K2SnO3 (space group Pnma) / r²SCAN+rVV10 / total magnetic moment per atom 0.00 μ_B/atom
GaMoTe2 (space group C2/m, #12) / r²SCAN+rVV10 / total magnetic moment per atom 0.00 μ_B/atom